Simulation summary

- CNb3Zn in Cmcm, orthorhombic: r²SCAN distance between the nearest niobium and carbon atoms 2.19 Å, distance between the nearest niobium and zinc atoms 2.66 Å
- SiGe(110)/CaGe interface: r²SCAN interface energy per unit area 0.49 J/m²